First-principles data

At the HSE06 hybrid DFT level, F1 Nb1 O3 Rb2 (Cm) shows a theoretical minimum direct energy gap of 4.23 eV.